Simulation summary

We ran r2SCAN with spin–orbit coupling on electron transport in La4O4Se2S [Amm2] and found that its Seebeck coefficient at 300 K and a carrier concentration of 1e+18 cm⁻³ is -482 μV/K, its Seebeck coefficient at 300 K and a carrier concentration of 1e+19 cm⁻³ is -289 μV/K, its Seebeck coefficient at 300 K and a carrier concentration of 1e+20 cm⁻³ is -131 μV/K and its Seebeck coefficient at 300 K and a carrier concentration of 1e+21 cm⁻³ is -41 μV/K.
When hole transport in bismuth tantalate (BiTaO4) [I41/a] is calculated with HSE06 with spin–orbit coupling, the Seebeck coefficient at 300 K and a carrier concentration of 1e+18 cm⁻³ is 667 μV/K, the Seebeck coefficient at 300 K and a carrier concentration of 1e+19 cm⁻³ is 468 μV/K, the Seebeck coefficient at 300 K and a carrier concentration of 1e+20 cm⁻³ is 273 μV/K and the Seebeck coefficient at 300 K and a carrier concentration of 1e+21 cm⁻³ is 95 μV/K.
When electron transport in Rb2U3O8(TeO3)2 [P-1] is calculated with r2SCAN with spin–orbit coupling (remark: The electrons are so heavy that they may hop rather than move in bands, which the calculation assumes), the Seebeck coefficient at 300 K and a carrier concentration of 1e+18 cm⁻³ is -799 μV/K, the Seebeck coefficient at 300 K and a carrier concentration of 1e+19 cm⁻³ is -601 μV/K, the Seebeck coefficient at 300 K and a carrier concentration of 1e+20 cm⁻³ is -402 μV/K and the Seebeck coefficient at 300 K and a carrier concentration of 1e+21 cm⁻³ is -207 μV/K.
We ran r2SCAN with spin–orbit coupling on electron transport in KYSiS4 [P21] and found that its Seebeck coefficient at 300 K and a carrier concentration of 1e+18 cm⁻³ is -586 μV/K, its Seebeck coefficient at 300 K and a carrier concentration of 1e+19 cm⁻³ is -388 μV/K, its Seebeck coefficient at 300 K and a carrier concentration of 1e+20 cm⁻³ is -193 μV/K and its Seebeck coefficient at 300 K and a carrier concentration of 1e+21 cm⁻³ is -31 μV/K.
When hole transport in tetragonal CsPb2Cl5 [I4/mcm] is calculated with r2SCAN with spin–orbit coupling, the Seebeck coefficient at 300 K and a carrier concentration of 1e+18 cm⁻³ is 758 μV/K, the Seebeck coefficient at 300 K and a carrier concentration of 1e+19 cm⁻³ is 559 μV/K, the Seebeck coefficient at 300 K and a carrier concentration of 1e+20 cm⁻³ is 361 μV/K and the Seebeck coefficient at 300 K and a carrier concentration of 1e+21 cm⁻³ is 166 μV/K.
When electrons in BaGa2Se4 [Cccm] is calculated with r2SCAN with spin–orbit coupling, the Seebeck coefficient at 300 K and a carrier concentration of 1e+18 cm⁻³ is -368 μV/K, the Seebeck coefficient at 300 K and a carrier concentration of 1e+19 cm⁻³ is -181 μV/K and the Seebeck coefficient at 300 K and a carrier concentration of 1e+20 cm⁻³ is -52 μV/K.
When hole transport in ordered Cd0.25Zn0.75S [P-43m] is calculated with HSE06 with spin–orbit coupling, the Seebeck coefficient at 300 K and a carrier concentration of 1e+18 cm⁻³ is 583 μV/K, the Seebeck coefficient at 300 K and a carrier concentration of 1e+19 cm⁻³ is 387 μV/K, the Seebeck coefficient at 300 K and a carrier concentration of 1e+20 cm⁻³ is 206 μV/K and the Seebeck coefficient at 300 K and a carrier concentration of 1e+21 cm⁻³ is 70 μV/K.
We ran HSE06 with spin–orbit coupling on hole transport in lanthanum indate (LaInO3) [Imma] and found that its Seebeck coefficient at 300 K and a carrier concentration of 1e+18 cm⁻³ is 600 μV/K, its Seebeck coefficient at 300 K and a carrier concentration of 1e+19 cm⁻³ is 402 μV/K, its Seebeck coefficient at 300 K and a carrier concentration of 1e+20 cm⁻³ is 207 μV/K and its Seebeck coefficient at 300 K and a carrier concentration of 1e+21 cm⁻³ is 74 μV/K.
We ran r2SCAN with spin–orbit coupling on holes in Bi4GeSe7 [P-3m1] (remark: The undoped crystal's own electrons and holes change the coefficient by 10 μV/K or more up to 10¹⁸ per cm³ at 300 K, up to 10¹⁹ at 600 K and up to 10²⁰ at 900 K, and the second set's often at heavier doping and lower temperature too. Those values, of which some even have their sign reversed, hang on the gap, and on giving electrons and holes the same relaxation time. r2SCAN usually makes a gap too narrow. HSE06 gives these bands a gap of 0.23 eV) and found that its Seebeck coefficient at 300 K and a carrier concentration of 1e+18 cm⁻³ is 279 μV/K, its Seebeck coefficient at 300 K and a carrier concentration of 1e+19 cm⁻³ is 183 μV/K, its Seebeck coefficient at 300 K and a carrier concentration of 1e+20 cm⁻³ is 140 μV/K and its Seebeck coefficient at 300 K and a carrier concentration of 1e+21 cm⁻³ is 50 μV/K.
We ran HSE06 with spin–orbit coupling on electron transport in Sc3TaO7 [C2221] and found that its Seebeck coefficient at 300 K and a carrier concentration of 1e+18 cm⁻³ is -606 μV/K, its Seebeck coefficient at 300 K and a carrier concentration of 1e+19 cm⁻³ is -410 μV/K, its Seebeck coefficient at 300 K and a carrier concentration of 1e+20 cm⁻³ is -226 μV/K and its Seebeck coefficient at 300 K and a carrier concentration of 1e+21 cm⁻³ is -99 μV/K.
When hole transport in sodium cyanide phase III is calculated with r2SCAN with spin–orbit coupling, the Seebeck coefficient at 300 K and a carrier concentration of 1e+18 cm⁻³ is 692 μV/K, the Seebeck coefficient at 300 K and a carrier concentration of 1e+19 cm⁻³ is 494 μV/K, the Seebeck coefficient at 300 K and a carrier concentration of 1e+20 cm⁻³ is 297 μV/K and the Seebeck coefficient at 300 K and a carrier concentration of 1e+21 cm⁻³ is 116 μV/K.
We ran HSE06 with spin–orbit coupling on hole transport in alpha-tellurium dioxide [P41212] and found that its Seebeck coefficient at 300 K and a carrier concentration of 1e+18 cm⁻³ is 718 μV/K, its Seebeck coefficient at 300 K and a carrier concentration of 1e+19 cm⁻³ is 520 μV/K, its Seebeck coefficient at 300 K and a carrier concentration of 1e+20 cm⁻³ is 323 μV/K and its Seebeck coefficient at 300 K and a carrier concentration of 1e+21 cm⁻³ is 137 μV/K.
We ran r2SCAN with spin–orbit coupling on electron transport in lithium metasilicate (Li2SiO3) [Cmc21] and found that its Seebeck coefficient at 300 K and a carrier concentration of 1e+18 cm⁻³ is -419 μV/K, its Seebeck coefficient at 300 K and a carrier concentration of 1e+19 cm⁻³ is -227 μV/K and its Seebeck coefficient at 300 K and a carrier concentration of 1e+20 cm⁻³ is -76 μV/K.
When holes in As2Te2S [P-1] is calculated with r2SCAN with spin–orbit coupling (remark: The undoped crystal's own electrons and holes change the coefficient by 10 μV/K or more up to 10¹⁹ per cm³ at 600 K and up to 10²⁰ at 900 K, and the second set's often at heavier doping and lower temperature too. Those values, of which some even have their sign reversed, hang on the gap, and on giving electrons and holes the same relaxation time. r2SCAN usually makes a gap too narrow. HSE06 gives these bands a gap of 0.74 eV), the Seebeck coefficient at 300 K and a carrier concentration of 1e+18 cm⁻³ is 519 μV/K, the Seebeck coefficient at 300 K and a carrier concentration of 1e+19 cm⁻³ is 322 μV/K, the Seebeck coefficient at 300 K and a carrier concentration of 1e+20 cm⁻³ is 139 μV/K and the Seebeck coefficient at 300 K and a carrier concentration of 1e+21 cm⁻³ is 39 μV/K.
When hole transport in ordered Cs0.5Li0.5F [C2/c] is calculated with HSE06 with spin–orbit coupling (remark: The holes are so heavy that they may hop rather than move in bands, which the calculation assumes), the Seebeck coefficient at 300 K and a carrier concentration of 1e+18 cm⁻³ is 803 μV/K, the Seebeck coefficient at 300 K and a carrier concentration of 1e+19 cm⁻³ is 605 μV/K, the Seebeck coefficient at 300 K and a carrier concentration of 1e+20 cm⁻³ is 407 μV/K and the Seebeck coefficient at 300 K and a carrier concentration of 1e+21 cm⁻³ is 214 μV/K.
We ran r2SCAN with spin–orbit coupling on electron transport in Sr3Se2S [P-3m1] and found that its Seebeck coefficient at 300 K and a carrier concentration of 1e+18 cm⁻³ is -493 μV/K, its Seebeck coefficient at 300 K and a carrier concentration of 1e+19 cm⁻³ is -298 μV/K, its Seebeck coefficient at 300 K and a carrier concentration of 1e+20 cm⁻³ is -123 μV/K and its Seebeck coefficient at 300 K and a carrier concentration of 1e+21 cm⁻³ is -31 μV/K.